Computed values

Compound; Space group; Theory; Result
CaSnO3; Cmcm; DFT-HSE06; "conventional cell volume 243.4 Å³; number of atoms in the cell 20; volume per atom 12.17 Å³"
KW₂O₆; Fm3̄m, cubic; DFT-PBEsol; unit cell volume (Z = 4) 458.6 Å³
Sc₂O(OH)₂Br₂·H₂O; P1̄, triclinic; r2SCAN+rVV10; "volume of the conventional unit cell 329.3 Å³; number of formula units Z 2"
NaAgS; F4̄3m, cubic; PBEsol+D3(BJ); conventional cell volume (12 atoms) 227.3 Å³
Tl₃Lu₂AlCl₁₈; P2₁2₁2, orthorhombic; DFT-r2SCAN; conventional cell volume (48 atoms) 1476 Å³
PdAu₅Cu₄; Cmmm, orthorhombic; DFT-HSE06; "unit cell volume 301.5 Å³; number of atoms in the cell 20"
ZrTi2Pt2NiGe3; Cm; PET-OMat-S+D3(BJ) (machine-learned potential); "unit cell volume 308.2 Å³; number of atoms in the cell 18"
In₂GaAlS₆; P6̄m2, hexagonal; PET-OMAD-S (machine-learned potential); cell volume V (10 atoms) 206.9 Å³
ScAu₂; I4/mmm, tetragonal; PET-OMat-S (machine-learned potential); unit-cell volume (Z = 2) 112.2 Å³
NaLiBeGeSe₄; I4̄, tetragonal; MACE-MPA-0+D3(BJ) (machine-learned potential); "unit cell volume 353.0 Å³; number of formula units Z 2"
Ti₂WO₆; P2/m, monoclinic; r2SCAN+U; volume of the conventional unit cell (Z = 2) 195.1 Å³
BaPtAs; P-6m2; PET-MAD-S 1.6 (machine-learned potential); "unit-cell volume 77.91 Å³; number of atoms in the cell 3; volume per atom 25.97 Å³"
Ti₃MoCo₂Si₂Ge; Amm2, orthorhombic; MACE-MPA-0 (machine-learned potential); unit cell volume (Z = 2) 250.6 Å³
Al₄GeSiAs₄; R3m, rhombohedral; DFT-HSE06; "cell volume (hexagonal axes) 681.0 Å³; number of atoms in the cell 30; volume per atom 22.70 Å³"
potassium tetrafluoroaurate; P4/mmm, tetragonal; DFT-r2SCAN; unit cell volume (Z = 1) 114.5 Å³
MgAg₂SnS₄; P4̄2m, tetragonal; SOGGA; cell volume (8 atoms) 183.4 Å³